## monoclinic Co1 Cu2 O5 Si1 (No. 12)
Boltzmann equation in the hybrid HSE06 results
HSE06 coherence fraction κC/(κP + κC) at 300 K: 17.15 %
average frequency-normalised phonon broadening at 300 K at the HSE06 level: 4.9 %